Computed values

With HSE, we obtain for Y<sub>2</sub>Ir<sub>3</sub>PtSi<sub>4</sub> (C222, #21) a DOS near E<sub>F</sub> (about ±0.4 eV) of 0.319 states/eV per atom.

Calculations on covellite CuS (P63/mmc) with rSCAN yield a DOS near E<sub>F</sub> (about ±0.4 eV) of 0.318 states/eV per atom.